Calculated properties

HfZrCS in P-6m2; N12; cell volume 115.5 Å³; number of formula units Z 2
FeB in P-6m2, hexagonal; HSE12s; cell volume (2 atoms) 15.41 Å³
Ni3CuSn2 in P-6m2, hexagonal; r2SCAN meta-GGA; cell volume (Z = 1) 83.63 Å³
LaPtCu2 in R3m, rhombohedral; DFT (PBEsol); cell volume (hexagonal axes, Z = 3) 226.7 Å³; volume per atom 18.90 Å³
Ba2YFeO6 in Fm-3m, cubic; r²SCAN+U; cell volume 551.6 Å³; number of formula units Z 4
NiAs-type BeTe; vdW-DF-cx; cell volume 76.68 Å³; number of atoms in the cell 4
GeSiO4 in Fmmm, orthorhombic; DFT (PBE); cell volume 947.5 Å³; number of atoms in the cell 48
Mo7B2 in P2_1/m, monoclinic; r2SCAN meta-GGA; cell volume (Z = 2) 240.8 Å³